Calculated properties

[r²SCAN+rVV10] tetragonal FeS, at 300 K: third-order anharmonic force in classically sampled thermal configurations as a percent of the harmonic force = 21, % of heat-carrying phonon scattering from 4ph processes = 39, percentage contribution of tunneling to thermal conductivity = 1
[r2SCAN meta-GGA] ZrAu₂Al₂ (space group P4/nmm, #129): optical reflectivity R at 450 nm = 46 %, optical reflectivity R at 550 nm = 48 %, optical reflectivity R at 633 nm = 47 %, optical reflectivity R at 650 nm = 48 %
[r2SCAN meta-GGA] La6Co2Al (space group Immm): bare conduction-electron plasma energy E_p = 1.93 eV, minimum unscreened plasma energy over polarizations = 1.78 eV, lowest plasmon frequency = 11.18 eV, LSPR quality factor −ε′/ε″ (λ = 633 nm) = 0.21, solar absorptivity of the opaque material = 38 %, visible light transmittance of a 10 nm film = 21 %
[r²SCAN+rVV10] amorphous Ta74Ge26 oxide (remark: a learned potential made the glass): harmonic lattice specific heat C_V at 500 K = 0.384 J/g·K, harmonic lattice specific heat C_V at 600 K = 0.399 J/g·K
[r²SCAN+U] Mg₂Zn₂NiO₅ (space group R3̄m, #166): density ρ = 5.59 g/cm^3, E_hull (compound itself excluded from the hull) = 53 meV/atom
[r2SCAN meta-GGA] Ti₃PtO (space group Cmcm, #63): formation energy per atom = -1.61 eV/atom
[r²SCAN with HSE06 band edges] spinel Sn₃N₄, interstitial H (Hᵢ): transition level ε(0/+) measured down from the CBM = 0.01 eV
[HSE06+D3] Be4Po3Se (space group Pmn21): magnetic moment per atom = 0.00 μ_B/atom
[r²SCAN+rVV10] C₁₃H₁₉NO₃ (space group P2₁, #4): effective mass of holes at 9° to the a-axis = 7.3 m0, m* of holes at 9° from the normal to (001) = 11 m0, m_h* along b = 22 m0
[revPBE+D3] ScNi (space group Pm3̄m, #221): lattice parameter a = 3.108 Å [experiment: a = 3.171 Å (CsCl type)]
[GGA-PBEsol] normal spinel MgAl₂O₄, +1.2% uniaxial strain along [111]: lowest zone-center optical phonon frequency (negative if imaginary) = 249.6 cm⁻¹, orientationally averaged electronic relative permittivity ε_r,∞ = 3.123, mean long-wavelength refractive index = 1.767, birefringence Δn (n_e − n_o) = 0.007 [experiment: unstrained MgAl2O4 (Fd-3m): electronic permittivity = 3 (square of refractive index); unstrained MgAl2O4 (spinel, Fd-3m): refractive index = 1.723 (at 589 nm, synthetic)]
[r2SCAN meta-GGA] ScWN₃ (space group R3c, #161): main component V_zz of the EFG tensor at N = -1.82 ×10²¹ V/m², asymmetry parameter of the electric field gradient at N = 0.41, unsigned quadrupole coupling constant (QCC) of N = 0.902 MHz, position of the highest-frequency peak in the nitrogen NQR spectrum = 0.769 MHz